## triclinic CuMoSe4 (#1), ordered P1 structure with 50% unlike-atom pairs
DFT-HSE06 results
remark: doubtful: it includes the strain energy of another functional's geometry
total energy with respect to the P-1 configuration with 0% unlike-atom pairs: 28.62 meV atom⁻¹